Simulation summary

| compound | symmetry | theory | result |
|---|---|---|---|
| intermetallic ErNi₃Ga₂ | P6̄2m | PBE | unit cell volume (Z = 3) 268.6 Å³ |
| Ti2Cd | C2/m | HSEsol | unit cell volume (6 atoms) 105.9 Å³ |